* In5P4As (space group I-4, #82): DFT-PBE cell volume (20 atoms) 537.4 Å³, volume per atom 26.87 Å³
* CdGeO3 ilmenite (space group R-3, #148): hybrid DFT (HSE06) cell volume (hexagonal axes) 339.3 Å³, number of atoms in the cell 30
* CuBeSi (space group F-43m, #216): DFT (r2SCAN) cell volume 155.8 Å³, number of atoms in the cell 12
* Mg2AlIn (space group P2/m): DFT (r2SCAN) cell volume (4 atoms) 85.13 Å³, volume per atom 21.28 Å³